According to DFT (r2SCAN), Li4O6SbTl [C2/m, No. 12] has a volume of the conventional unit cell of 244.1 Å³ and a number of atoms in the cell of 24.